Simulation summary

Formula  Space group  Method  Unit cell volume (Z = 1) [Å³]
PtPdNi2Ge4  Pm, no. 6  MACE-MPA-0 (machine-learned potential)  122.1